Simulation summary

spinel cadmium aluminate (space group Fd-3m) | DFT-PBE | unit cell volume: 609.0 Å³ | number of atoms in the cell: 56 | volume per atom: 10.88 Å³
zinc tantalate (ZnTa2O6) (space group C2/m) | DFT (r2SCAN) | volume of the conventional unit cell (18 atoms): 221.0 Å³ | volume per atom: 12.28 Å³